crystal & symmetry & theory & computed SOC-corrected band gap [eV] & D_calc [g/cc] & E_compound − E_competing phases [meV per atom] \\
\hline
LiSr8Cu15O16 & C2/m & HSE06 & 3.25 & 5.40 & 12 \\